Calculated properties

SrGe$_{7}$N$_{10}$ [#7], element: Sr
functional: a learned potential, harmonic, on a structure that the potential relaxed and DFT didn't
ratio of the lowest phonon gap's upper edge to its lower (1 if there is no gap) by a learned potential: 1.02
zero-point energy by a learned potential: 84.1 meV per atom
vibrational entropy at 298 K by a learned potential: 313 J/(mol K)
mean frequency of Sr's vibrations by a learned potential: 86 cm⁻¹

FeSi (iron monosilicide) [#221], -2% equibiaxial strain in (111)
functional: PBEsol+DMFT
electronic heat capacity coefficient γ: 1.888 mJ/(mol K²)
experiment: FeSi (cubic, P213): Sommerfeld coefficient 5.1 mJ/(mol K²) (linear term below 0.1 K, from defect-induced carriers)

Ti2PtAgAl2 [P-6m2]
functional: DFT-r2SCAN
energy above hull: 67 meV/atom
cohesive energy: 4.77 eV/atom
states at Fermi level: 0.44 per eV per atom
unenhanced Sommerfeld coefficient: 6.24 mJ/(mol K²)
density: 7.85 g/cm³
formation energy with spin-orbit coupling: -0.581 eV/atom

ErCuO$_{3}$ [#167]
functional: PBEsol+DMFT
remark: not the ground state
electronic heat capacity coefficient γ: 4.220 mJ/(mol K²)

ZrCo$_{2}$Zn [#139], lattice fixed to that of VCo$_{2}$Zn
functional: PBEsol+DMFT
electronic heat capacity coefficient γ: 3.016 mJ/(mol K²)

PdAu$_{6}$Sn [#139]
functional: PBEsol+DMFT
electronic heat capacity coefficient γ: 4.952 mJ/(mol K²)

Ba2ZnSbO6 [Fm-3m]
functional: DFT-r2SCAN
energy above hull: 60 meV/atom
cohesive energy: 4.67 eV/atom
states at Fermi level: 0.65 per eV per atom
unenhanced Sommerfeld coefficient: 15.3 mJ/(mol K²)
density: 6.73 g/cm³
formation energy with spin-orbit coupling: -2.154 eV/atom

ZrWO$_{5}$ [#2]
functional: PET-MAD, harmonic, on a structure that the potential relaxed and DFT didn't
ratio of the lowest phonon gap's upper edge to its lower (1 if there is no gap) by a learned potential: 1
zero-point energy by a learned potential: 69.9 meV per atom
vibrational entropy at 298 K by a learned potential: 134.4 J/(mol K)

Ba2LuReO6 [Fm-3m]
functional: DFT-r2SCAN
energy above hull: 0.0 meV/atom
cohesive energy: 6.23 eV/atom
states at Fermi level: 0.43 per eV per atom
unenhanced Sommerfeld coefficient: 10.0 mJ/(mol K²)
density: 8.48 g/cm³
formation energy with spin-orbit coupling: -2.931 eV/atom

Y$_{2}$Pd$_{5}$Cu$_{5}$ [#47]
functional: DFT-r2SCAN
energy above hull: 38 meV/atom
cohesive energy: 4.52 eV/atom
states at Fermi level: 0.27 per eV per atom
unenhanced Sommerfeld coefficient: 7.6 mJ/(mol K²)
density: 8.86 g/cm³

Ba$_{2}$Pd$_{6}$AlSn [#12]
functional: DFT-r2SCAN
energy above hull: 92 meV/atom
cohesive energy: 4.21 eV/atom
states at Fermi level: 0.34 per eV per atom
unenhanced Sommerfeld coefficient: 8.1 mJ/(mol K²)
density: 7.64 g/cm³
formation energy with spin-orbit coupling: -0.649 eV/atom

melt-quenched amorphous hafnium aluminum zirconium oxide (Al/(Hf+Al+Zr) = 0.19, Zr/(Hf+Al+Zr) = 0.1)
functional: r2SCAN+rVV10
remark: a learned potential made the glass
vibrational entropy at 300 K: 2.30 k_B per atom
zero-point energy: 71.4 meV/atom